DFT results

Crystal & Space group & Method & Result \\
\hline
C₆H₁₆CoN₁₀O₈ & P-1, triclinic & PET-OMat-S+D3(BJ) (machine-learned potential) & cell volume V (Z = 1) 355.6 Å³ \\
MgSiN₂ & R-3m, rhombohedral & revTPSS & cell volume V (hexagonal axes) 157.5 Å³; number of formula units Z 3 \\
Ru₃NiSi₂ & P-4m2, tetragonal & LDA & cell volume V 81.46 Å³; number of atoms in the cell 6 \\
RbZnAuSe₂ & Cmme, orthorhombic & HSEsol & cell volume V 543.6 Å³; number of atoms in the cell 20 \\
ZnRuGa & Pmmm, orthorhombic & HSE06 & cell volume V (3 atoms) 50.20 Å³ \\
Cs2TeO4 & Pnma & r²SCAN+rVV10 & cell volume V (28 atoms) 642.0 Å³ \\
ZrTaAlC & P6₃mc, hexagonal & r2SCAN & cell volume V 125.1 Å³; number of atoms in the cell 8 \\
HgTeSe₂ & C2/m, monoclinic & LDA & cell volume V (Z = 2) 203.3 Å³ \\